r2SCAN with HSE06 band edges gives a Cr-on-Ga substitution in trigonal GaAlN2 (space group No. 156) (in the growth environment that most promotes this defect) a formation energy E_f of the defect with charge +3 for a Fermi level at the top of the valence band of -1.42 eV, a formation energy E_f of the defect with charge +2 for a Fermi level at the top of the valence band of -1.42 eV, a formation energy E_f of the defect with charge +1 for a Fermi level at the top of the valence band of -0.99 eV, a formation energy E_f of the defect with charge 0 for a Fermi level at the top of the valence band of 1.70 eV, a formation energy E_f of the defect with charge -1 for a Fermi level at the top of the valence band of 5.43 eV and a formation energy E_f of the defect with charge -2 for a Fermi level at the top of the valence band of 10.08 eV.
DFT-r2SCAN gives orthorhombic LaPt2In (space group No. 38) a worst-axis resistivity scaling figure of merit ρ0 × λ of 87.1 ×10⁻¹⁶ Ω m².